Calculated properties

GeSi4As (space group I41/a) was studied in r2SCAN+D4, where its unit cell volume (96 atoms) equals 2009 Å³. Within DFT-PBEsol, lanthanum oxybromide (LaOBr) (space group P4/nmm) is found to have a unit cell volume (Z = 2) of 124.3 Å³. MgZnAsF (space group P-6m2) was studied in DFT-PBE, where its unit cell volume (4 atoms) equals 77.47 Å³ and its volume per atom equals 19.37 Å³. germanium telluride (GeTe) (space group Pnma) was studied in r2SCAN+D4, where its unit cell volume equals 229.6 Å³ and its number of atoms in the cell equals 8. Within PBE+D3(BJ), Zn2SeTe (space group P3m1) is found to have a unit cell volume (4 atoms) of 104.6 Å³. Ti3MoB4 (space group Pm) was studied in DFT (r2SCAN), where its unit cell volume equals 83.28 Å³ and its number of formula units Z equals 1. Nb2Se (space group P4/ncc) was studied in r2SCAN+rVV10, where its unit cell volume equals 1191 Å³ and its number of atoms in the cell equals 60. AuPb (space group P2_1/m) was studied in rMS-RPBEl, where its unit cell volume equals 95.82 Å³ and its number of formula units Z equals 2. cubic magnesium silicide was studied in DFT (r2SCAN), where its unit cell volume equals 253.4 Å³, its number of formula units Z equals 4 and its volume per atom equals 21.12 Å³. Within r2SCAN+rVV10, Mg2SnSiAs4 (space group I-4) is found to have a unit cell volume (16 atoms) of 403.0 Å³. Within DFT-PBEsol, BaSbAs2 (space group C2/m) is found to have a unit cell volume of 457.5 Å³, a number of atoms in the cell of 16 and a volume per atom of 28.59 Å³. Hg2Be4Se3Te3 (space group P3m1) was studied in SG4, where its unit cell volume equals 276.2 Å³, its number of formula units Z equals 1 and its volume per atom equals 23.02 Å³. Zn3HgSe4 (space group R3m) was studied in Stillinger-Weber (force field), where its unit cell volume (hexagonal axes, 24 atoms) equals 576.5 Å³. HfNbC2 (space group Imma) was studied in DFT-PBE, where its unit cell volume equals 379.1 Å³ and its number of atoms in the cell equals 32. Y2PdCd (space group P4/mmm) was studied in DFT (LDA), where its unit cell volume (Z = 1) equals 87.96 Å³ and its volume per atom equals 21.99 Å³. Nb (space group Im-3m) was studied in DFT-PBEsol, where its unit cell volume equals 35.03 Å³, its number of atoms in the cell equals 2 and its volume per atom equals 17.52 Å³.